| crystal | symmetry | system | method | result |
|---|---|---|---|---|
| HfPd₂Pt | Cmcm | - | DFT-r2SCAN | energy above hull 16 meV/atom; cohesive energy 6.03 eV/atom; states at Fermi level 0.25 per eV per atom; unenhanced Sommerfeld coefficient 2.36 mJ/(mol K²); density 15.31 g/cm³; formation energy with spin-orbit coupling -0.956 eV/atom |
| TiRuFeAl | F-43m | (110) surface, 8.4 Å film | PBEsol+DMFT | electronic heat capacity coefficient γ 20.844 mJ/(mol K²) |